First-principles data

r²SCAN+rVV10 predicts that C<sub>19</sub>H<sub>14</sub>ClCuN<sub>3</sub>O (#2) has a magnetisation of 0.029 T.
r2SCAN meta-GGA gives Cs3CaCu2F9 (P-3m1) a magnetisation of 0.098 T and a spin polarisation at Fermi level of -100 %.
r²SCAN+U gives Ca1 Fe5 O15 Sr4 (#83) a magnetisation of 0.83 T and a spin polarisation at Fermi level of 99 %.
r2SCAN meta-GGA gives Al2 Sb1 Y5 (#140) a magnetisation of 0.10 T and a spin polarisation at Fermi level of 55 %.
r²SCAN+U gives Bi12 Cr1 O20 (#197) a magnetisation of 0.044 T.
r2SCAN meta-GGA gives Ni12 Ti3 Zn1 (#123) a magnetisation of 0.073 T and a spin polarisation at Fermi level of -63 %.
r2SCAN meta-GGA predicts that Ta4CrMn3 (P4/mmm) has a magnetisation of 0.080 T and a spin polarisation at Fermi level of -39 %.
r2SCAN meta-GGA gives Cu1 Pu1 S4 Zr1 (#74) a magnetisation of 0.37 T and a spin polarisation at Fermi level of 82 %.
r²SCAN+U predicts that Mg30ZnFeO32 (P4/mmm) has a magnetisation of 0.078 T.
r2SCAN meta-GGA gives UOSe (uranium oxyselenide) (#129) a magnetisation of 0.43 T and a spin polarisation at Fermi level of 100 %.
r2SCAN meta-GGA predicts that Co1 Ru1 Sc6 (#139) has a magnetisation of 0.23 T and a spin polarisation at Fermi level of 63 %.
r2SCAN meta-GGA gives Ba2 Eu1 Np1 O6 (#14) a magnetisation of 0.55 T and a spin polarisation at Fermi level of 100 %.